Calculated properties

Formula; Symmetry; Functional; Result
SrCaF4; P4/mmm, #123; BEEF-vdW; "volume of the conventional unit cell 95.11 Å³; number of atoms in the cell 6; volume per atom 15.85 Å³"
Ta2Pd2GeSi; Pmc21; PBEsol; "volume of the unit cell 181.4 Å³; number of atoms in the cell 12"
CaOsPtSi2; I-4m2, #119; HSE12; "volume of the conventional unit cell 167.6 Å³; number of formula units Z 2; volume per atom 16.76 Å³"
InGaAsSb; P3m1; MACE-MPA-0 (machine-learned potential); conventional cell volume (4 atoms) 120.7 Å³
RhPt3In2; Pmc21, #26; r2SCAN; cell volume V (Z = 2) 197.3 Å³
BaSrHfSnO6; P4/n; PBE; "cell volume 285.1 Å³; number of atoms in the cell 20; volume per atom 14.25 Å³"
BaSrHfZrO6; P4mm, #99; r2SCAN+rVV10; "volume of the unit cell 143.0 Å³; number of formula units Z 1"
Pd4CuAl5; P4/mmm, #123; r2SCAN; unit-cell volume (Z = 1) 139.6 Å³
lithium strontium aluminum fluoride; P-31c, #163; AM05; "unit cell volume (Z = 2) 233.3 Å³; volume per atom 12.96 Å³"
MoTaSe4; P-6m2, #187; rev-vdW-DF2; "unit cell volume 127.7 Å³; number of formula units Z 1"
BaGa2Ge2; P-3m1, #164; r2SCAN; "cell volume 124.4 Å³; number of atoms in the cell 5"
Sr6Se2Te3S; Cm, #8; r2SCAN; "volume of the conventional unit cell 806.4 Å³; number of atoms in the cell 24"
Hf2RhZn; P4/mmm, #123; PBEsol; "unit cell volume 68.50 Å³; number of atoms in the cell 4"
TaNb2MoCo8; R3m; PBEsol; "volume of the conventional unit cell (hexagonal axes, 36 atoms) 434.1 Å³; volume per atom 12.06 Å³"
rubinite (Ca3Ti2Si3O12); -; r2SCAN; "unit cell volume 1795 Å³; number of atoms in the cell 160"
PdAg4Cd2Au; R-3m; BLYP; "unit cell volume (hexagonal axes) 472.3 Å³; number of atoms in the cell 24; volume per atom 19.68 Å³"
TiPd3; I4/mmm, #139; r2SCAN; unit cell volume (8 atoms) 118.7 Å³
WO3; Cmcm; r2SCAN; unit cell volume (16 atoms) 224.7 Å³
hexagonal cadmium(II) telluride; -; PBEsol; "conventional cell volume 136.9 Å³; number of formula units Z 2"
Pd3PtNi4Ge2Si2; I4mm; PBEsol; "volume of the conventional unit cell 309.1 Å³; number of formula units Z 2; volume per atom 12.88 Å³"
TiSiO4; P2; SevenNet-0 (machine-learned potential); "unit cell volume 301.6 Å³; number of formula units Z 3; volume per atom 16.76 Å³"
Lu2V2O7; C2/m, #12; r2SCAN; unit cell volume (22 atoms) 305.6 Å³
CdHg3S4; P-43m; PBEsol; unit cell volume (8 atoms) 202.8 Å³
BaBeSi2O6; P21, #4; r2SCAN; volume of the unit cell (Z = 2) 241.0 Å³
Mo; Im-3m; PBEsol; unit cell volume (2 atoms) 30.71 Å³
Sc9Hg4B16; P-6m2, #187; r2SCAN; "unit cell volume 358.7 Å³; number of formula units Z 1"
Al2NP; P3m1, #156; PBEsol; cell volume V (Z = 1) 59.77 Å³
ZnHf4Se8; P3m1, #156; r2SCAN+rVV10; cell volume V (Z = 1) 310.7 Å³
AgCu3O2; Cmce; PBEsol; "unit-cell volume 330.9 Å³; number of formula units Z 4"
anatase-type stannic oxide; I41/amd, #141; LDA; "volume of the conventional unit cell 158.9 Å³; number of formula units Z 4"
ScCuBe4; F-43m, #216; r2SCAN; "volume of the conventional unit cell 263.5 Å³; number of atoms in the cell 24"
ScMnGe; P-62m, #189; r2SCAN; "volume of the unit cell 155.3 Å³; number of atoms in the cell 9"